| formula | symmetry | theory | result |
|---|---|---|---|
| Cu₂InAlSeS₃ | P1, no. 1 | HSE | calculated Eg (direct) 1.88 eV; calculated fundamental gap including spin–orbit effects 1.87 eV |
| molybdenum monophosphide | I4₁md, no. 109 | r²SCAN | mean interband ε″ (800–2500 nm) 22 |
| CeHfO4 | P-4m2 | HSE | calculated Eg (direct) 3.89 eV; calculated fundamental gap including spin–orbit effects 3.74 eV; theoretical density 8.81 g/cm3; energy relative to the most stable decomposition products 88 meV atom⁻¹ |
| BaFe(AsO₄)₂ | C2/m, no. 12 | r2SCAN+U | conduction-band effective mass 15.00 mₑ |